Simulation summary

When trigonal CdHg₂Te₃ in P3m1 is calculated with LAK, the unit cell volume is 227.2 Å³ and the number of atoms in the cell is 6.

We ran r²SCAN+U on cubic Ac₂CuNiO₆ in Fm3̄m and found that its unit-cell volume (Z = 4) is 477.6 Å³ and its volume per atom is 11.94 Å³.

When monoclinic Y₂ScInN₄ in P2/m is calculated with r2SCAN, the unit cell volume (8 atoms) is 106.9 Å³.

When tetragonal La₂Mn₂N₅ in I4/mmm is calculated with r2SCAN, the volume of the unit cell is 228.2 Å³ and the number of formula units Z is 2.